First-principles data

Compound	Space group	Functional	Remark	Result
amorphous Ge42As17Sb10Te31 (at.%)	-	r²SCAN+rVV10	a learned potential made the glass	density 5.45 g/cm³
amorphous Al50Si50 oxynitride with 50% N	-	r²SCAN+rVV10	a learned potential made the glass	density 2.98 g/cm³
Er2SrO4	Pnma, No. 62	HSE	-	density 8.11 g/cm³; energy above competing phases -5 meV/atom
BaHgSn2	Cmcm	r²SCAN+rVV10	-	density 7.75 g/cm³; energy above competing phases 36 meV/atom; cohesive energy 3.02 eV/atom; states at Fermi level 0.23 per eV per atom
CuIrNi6	P-6m2, No. 187	r²SCAN	-	density 11.27 g/cm³; energy above competing phases 38 meV/atom; cohesive energy 4.83 eV/atom; states at Fermi level 1.02 per eV per atom
WCoGdNaO6	P2_1, No. 4	r²SCAN	-	density 7.46 g/cm³; energy above competing phases 15 meV/atom; cohesive energy 5.98 eV/atom
Cm2Fe3Ge	R-3m	r²SCAN	-	density 11.67 g/cm³; energy above competing phases 186 meV/atom; cohesive energy 4.40 eV/atom; states at Fermi level 0.32 per eV per atom
SnBi2S4	C2/m, No. 12	r²SCAN+rVV10	elastically unstable	density 6.19 g/cm³
PdOsLu	P3m1, No. 156	r²SCAN	-	density 14.81 g/cm³; energy above competing phases 113 meV/atom; cohesive energy 6.08 eV/atom; states at Fermi level 0.50 per eV per atom
amorphous Ge12Si18Te39.9Se30.1 (at.%)	-	a learned potential	-	density 4.227 g/cm³; number density 28.780 atoms/nm³; mean coordination 2.627
FeNi7	Fm-3m	r²SCAN	-	density 9.07 g/cm³; energy above competing phases 17 meV/atom; cohesive energy 4.71 eV/atom; states at Fermi level 0.85 per eV per atom
Mn4Ce4O11	Pm, No. 6	r²SCAN+U	-	density 6.36 g/cm³
Sn2GaNi2	P-3m1, No. 164	r²SCAN	-	density 8.41 g/cm³; energy above competing phases 150 meV/atom; cohesive energy 3.84 eV/atom; states at Fermi level 0.53 per eV per atom
Au2CuO4	Cmmm, No. 65	r²SCAN	-	density 8.66 g/cm³; cohesive energy 3.42 eV/atom
amorphous Fe81B14P5 (at.%)	-	r²SCAN	a learned potential made the glass	density 7.300 g/cm³; mean coordination 12.185; mean bond length 2.496 Å; formation energy 0.001 eV/atom
amorphous ZnO–Ga2O3–SnO2–WO3 (56.5 mol% ZnO, 13 mol% Ga2O3, 16.9 mol% SnO2, 13.6 mol% WO3)	-	r²SCAN+rVV10	a learned potential made the glass	density 6.032 g/cm³; Young's modulus 95.412 GPa; mean coordination of the cations 4.744; mean bond length 1.968 Å; formation energy -1.838 eV/atom